Computed values

compound, symmetry, theory, remark, result
EuSn2Br6, R-3m, r2SCAN+U, -, average spin moment ms per Eu site including the moments it induces 6.97 Bohr magnetons
CoS2O6F2, P-3, r2SCAN+U+rVV10, -, average spin moment ms per Co site including the moments it induces 3 Bohr magnetons
La2Mn2C2N, C2/m, r2SCAN meta-GGA, -, average spin moment ms per Mn site including the moments it induces 2.47 Bohr magnetons
Sr2CoO3Cl, P21/m, r2SCAN meta-GGA, -, average spin moment ms per Co site including the moments it induces 3.56 Bohr magnetons
Ca2MgGe2, P4/mbm, r2SCAN meta-GGA, -, average spin moment ms per Ca site including the moments it induces 0.14 Bohr magnetons; average spin moment ms per Mg site including the moments it induces 0.12 Bohr magnetons
ScCo3C, Pm-3m, r2SCAN meta-GGA, -, average spin moment ms per Co site including the moments it induces 1.06 Bohr magnetons
NbV2Al, P4/mmm, r2SCAN meta-GGA, "The state that began with all its spins parallel has lost its moments, and lies 179 meV per spin above this order in r2SCAN, which is far less than parallel spins do in the model. So its spins don't follow the model, and none of these values can be relied on", average spin moment ms per V site including the moments it induces 1.88 Bohr magnetons
TlCoF3, Pm-3m, r2SCAN+U, -, average spin moment ms per Co site including the moments it induces 3 Bohr magnetons
RuBrCl5, C2/c, r2SCAN+rVV10, -, average spin moment ms per Ru site including the moments it induces 2 Bohr magnetons
Co5MnS8, F-43m, r2SCAN meta-GGA, -, average spin moment ms per Mn site including the moments it induces 4.72 Bohr magnetons
FeAl(BO3)2, R-3, r2SCAN+U, -, average spin moment ms per Fe site including the moments it induces 5 Bohr magnetons
Gd2Zr2O7 pyrochlore, -, r2SCAN meta-GGA, -, average spin moment ms per Gd site including the moments it induces 7 Bohr magnetons
Bi2MnS4, Fd-3m, r2SCAN+rVV10, -, average spin moment ms per Mn site including the moments it induces 5 Bohr magnetons
CaCoP2O7, P-1, r2SCAN+U, -, average spin moment ms per Co site including the moments it induces 3 Bohr magnetons
Cs2FeCrS4, Fddd, r2SCAN meta-GGA, -, average spin moment ms per Fe site including the moments it induces 3.96 Bohr magnetons; average spin moment ms per Cr site including the moments it induces 1.97 Bohr magnetons
Zr5FeAu2, Pbam, r2SCAN meta-GGA, -, average spin moment ms per Fe site including the moments it induces 0.26 Bohr magnetons